First-principles data

Task: estimate the r²SCAN+rVV10 result for orthorhombic Pb₃(CN₂)S₂ (space group Cmc2₁, no. 36).
Answer: static dielectric constant κ 62